compound & space group & theory & correction by diffusion Monte Carlo to the cohesive energy [eV per atom] \\
\hline
C$_2$SF$_6$ & P2$_1$/m, No. 11 & diffusion Monte Carlo on cohesion (with LDA's fixed nodes, against r2SCAN+rVV10) & -0.11 \\